Computed values

Task: estimate the r2SCAN result for hexagonal Au2Ba (No. 191).
Answer: volume of the unit cell (3 atoms) 85.20 Å³

Q: What does PBE+U give for CsTlVO3 (Cmcm)?
A: The volume of the unit cell (24 atoms) is 501.6 Å³.

Task: estimate the EAM (force field) result for monoclinic Cu2Ni3Co2 (No. 8).
Answer: volume of the unit cell 157.0 Å³, number of formula units Z 2 and volume per atom 11.22 Å³

Task: estimate the BLYP result for cubic ZrTe2 (No. 227).
Answer: volume of the unit cell 1697 Å³ and number of formula units Z 16

Q: What does PBE0 give for monoclinic NbAg2LiSe3S (No. 8)?
A: The volume of the unit cell (Z = 2) is 479.3 Å³.

Task: estimate the r2SCAN result for CaIrGaAl3 (Pmma).
Answer: volume of the unit cell (Z = 2) 221.0 Å³

Task: estimate the r2SCAN result for orthorhombic Ta2BaO6 (No. 55).
Answer: volume of the unit cell (Z = 2) 249.4 Å³

Q: What does r2SCAN give for NaSr2LaSe4 (Cmmm)?
A: The volume of the unit cell is 480.0 Å³, the number of formula units Z is 2 and the volume per atom is 30.00 Å³.